Computed values

PBEsol+DMFT gives Cs2CaMn2Te4 [C2/m] ((010) in-plane biaxial strain of +2.4%, no out-of-plane cell relaxation) a largest paramagnetic-state d-shell local moment at long times of 4.803 μ_B and a largest instantaneous d-shell moment m_inst of 4.824 μ_B.
r2SCAN+rVV10 with independent particles and HSE06's gap gives chalcopyrite-type ZnSnP2 (gap: HSE06, wavelength: 589, thickness: 500) a polarization anisotropy of the absorption onset of 0.01 eV, a linear absorption coefficient at a wavelength of 589 nm of 3.57 per μm, a photovoltaic efficiency limit for an absorber thickness of 500 nm of 26.2 % and an independent-particle electronic dielectric constant of 9.90. When ZnSnP2 (I-42d) is measured, the electronic permittivity is 8.08 (chalcopyrite, 300 K).
r²SCAN gives NiPt3Cu4 [Immm] an elastic tensor component C11 of 237 GPa, an elastic tensor component C12 of 171 GPa, an elastic tensor component C13 of 175 GPa, an elastic tensor component C22 of 262 GPa, an elastic tensor component C23 of 172 GPa and an elastic tensor component C33 of 265 GPa.
r2SCAN+U predicts that CsNiPdF5 [Imma] has an elastic tensor component C11 of 45.7 GPa, an elastic tensor component C12 of 42.2 GPa, an elastic tensor component C13 of 27.1 GPa, an elastic tensor component C22 of 129 GPa, an elastic tensor component C23 of 49.7 GPa and an elastic tensor component C33 of 95.2 GPa.
r²SCAN predicts that O-terminated diamond (001) with a Ta overlayer has a γ_int of -4.35 J m⁻².
GGA-PBEsol predicts that Ba3Be2As4 [C2/m] has a frequency of the lowest Γ-point optical mode (negative values denote imaginary frequencies) of 63.39 cm^-1.
r²SCAN predicts that SrZrN2 [R-3m] has a lattice contribution to the thermal conductivity at 300 K, maximized over direction (Boltzmann equation, r2SCAN functional) of 4.86 W m⁻¹ K⁻¹.
r2SCAN+U gives Sr3PaV2O9 [P1] an electron effective mass m* of 12.00 m₀.